## MnAuCuAl (space group F-43m)
PET-OMat-S (machine-learned potential) results
unit cell volume: 235.7 Å³
number of atoms in the cell: 16

## TlPbI3 (thallium lead iodide) (space group Pm-3m, no. 221)
PBE results
unit cell volume: 255.5 Å³
number of atoms in the cell: 5

## TiNbPb2As2 (space group P4mm, no. 99)
HSE06 results
unit cell volume: 126.0 Å³
number of formula units Z: 1
volume per atom: 21.00 Å³

## Cs3RbRhO4 (space group Cm)
HSE06 results
unit cell volume (Z = 2): 437.6 Å³
volume per atom: 24.31 Å³

## Al3As2Sb (space group P3m1, no. 156)
PBEsol results
unit cell volume (6 atoms): 149.9 Å³

## Ir2HgGa (space group P4_2/mmc, no. 131)
SevenNet-0 (machine-learned potential) results
unit cell volume (Z = 4): 259.4 Å³

## Cs2CoO3 (space group C2/m, no. 12)
r2SCAN+U results
unit cell volume: 532.3 Å³
number of atoms in the cell: 24
volume per atom: 22.18 Å³

## Na2LiAc3Sb3H3 (space group R32, no. 155)
r²SCAN results
unit cell volume (hexagonal axes): 823.5 Å³
number of atoms in the cell: 36

## La7AsBr12 (space group R-3)
r2SCAN+rVV10 results
unit cell volume (hexagonal axes): 2076 Å³
number of atoms in the cell: 60
volume per atom: 34.60 Å³

## Pb5SSeTe3 (space group I4mm, no. 107)
GFN1-xTB (tight binding) results
unit cell volume: 562.6 Å³
number of formula units Z: 2

## Ti2Hf3WC3 (space group P3m1)
SOGGA results
unit cell volume: 127.8 Å³
number of formula units Z: 1
volume per atom: 14.20 Å³

## Cs2Hg2NiBr8 (space group P-1, no. 2)
r2SCAN+U+rVV10 results
unit cell volume (Z = 1): 432.4 Å³

## PbAs2O6 (space group P-31m, no. 162)
PET-MAD-S 1.6 (machine-learned potential) results
unit cell volume: 114.8 Å³
number of formula units Z: 1
volume per atom: 12.76 Å³

## YTi3N4 (space group P6_3/mmc, no. 194)
MACE-MPA-0 (machine-learned potential) results
unit cell volume: 169.6 Å³
number of formula units Z: 2

## TiMnAuP (space group Pm, no. 6)
r2SCAN+rVV10 results
unit cell volume: 1212 Å³
number of formula units Z: 20
volume per atom: 15.15 Å³

## LuSc3In2N6 (space group P3m1)
PBEsol results
unit cell volume (Z = 1): 143.2 Å³